DFT results

- Mn2Hf3S8 (space group C2/m): r2SCAN meta-GGA V/N 21 Å^3/atom
- Nb6Mn5Ru (space group Immm), 99Ru Mössbauer spectrum: r2SCAN meta-GGA isomer shift (IS) at the Ru site relative to Ru metal 0.19 mm/s, e²qQ for Ru 0.07 mm/s, electric field gradient (EFG) Vzz at ruthenium nuclei 0.95 ×10²¹ V/m², ruthenium electric field gradient (EFG) asymmetry parameter 0.86
- TaOsC (space group P3m1): r2SCAN meta-GGA magnetic moment 0.0 μB/atom
- Hf2V2SiGe (space group Cmcm): MACE-MPA-0 (machine-learned potential) K0 145 GPa